Calculated properties

* NbAs2 (C2/m, #12): optPBE-vdW cell volume 224.7 Å³, number of atoms in the cell 12
* GaN: GGA-PBEsol conventional cell volume 45.44 Å³, number of atoms in the cell 4, volume per atom 11.36 Å³
* scheelite-type NaReO4: PET-OMAD-S (machine-learned potential) volume of the conventional unit cell 335.5 Å³, number of atoms in the cell 24
* MgCd2Al (Cmcm): PET-OMAD-S (machine-learned potential) volume of the conventional unit cell 320.2 Å³, number of formula units Z 4, volume per atom 20.01 Å³
* MgZn3SSe3 (P3m1, #156): PET-MAD-S 1.6 (machine-learned potential) unit cell volume (8 atoms) 182.3 Å³
* KSi2BO6 (R3, #146): r²SCAN unit cell volume (hexagonal axes) 766.2 Å³, number of formula units Z 6, volume per atom 12.77 Å³
* TaNbV (Imma, #74): PET-OMat-S (machine-learned potential) unit cell volume (Z = 4) 204.5 Å³
* Li2In2GeSe6 (Cc, #9): GGA-PBE cell volume (44 atoms) 1199 Å³
* Cu15AuZn4 (P4/mmm, #123): r²SCAN unit cell volume (20 atoms) 243.0 Å³
* Mg2CdAu3Zn2 (Immm, #71): r²SCAN unit-cell volume (Z = 2) 276.4 Å³, volume per atom 17.28 Å³
* AgAlSiTe2Se2 (P1): GGA-PBEsol cell volume 572.1 Å³, number of formula units Z 3, volume per atom 27.24 Å³
* CsAgPuSe3 (Cmcm, #63): r²SCAN+rVV10 unit-cell volume (24 atoms) 716.9 Å³
* NbW3S8 (Pmm2): PBE+D3(BJ) volume of the conventional unit cell (Z = 1) 211.4 Å³, volume per atom 17.61 Å³
* Cu13Al3 (Amm2, #38): r²SCAN volume of the conventional unit cell 382.7 Å³, number of formula units Z 2
* La2O3 (R-3c, #167): GGA-PBEsol unit-cell volume (hexagonal axes, 30 atoms) 515.8 Å³
* Ta4Cr (R-3m, #166): HSE volume of the conventional unit cell (hexagonal axes) 251.4 Å³, number of atoms in the cell 15
* Mg8Cd23SiSe32 (P-42m, #111): HSEsol cell volume 1756 Å³, number of formula units Z 1
* CdZn2O3 (C2, #5): GGA-PBE volume of the conventional unit cell 329.8 Å³, number of formula units Z 4, volume per atom 13.74 Å³
* CaCu5-type EuCu5: r²SCAN conventional cell volume (Z = 1) 90.90 Å³
* NiAl4 (C2/c): r²SCAN cell volume V (60 atoms) 892.8 Å³
* AgAl2Ge2As5 (C2, #5): r²SCAN unit cell volume (Z = 2) 467.2 Å³
* Ca6Ge2O (Fm-3m, #225): HSE unit cell volume 885.5 Å³, number of atoms in the cell 36, volume per atom 24.60 Å³
* Y2CuZn3Ga4 (P-4m2, #115): r²SCAN unit cell volume 176.5 Å³, number of atoms in the cell 10, volume per atom 17.65 Å³
* TaH2 (Fm-3m, #225): TM volume of the unit cell (Z = 4) 91.55 Å³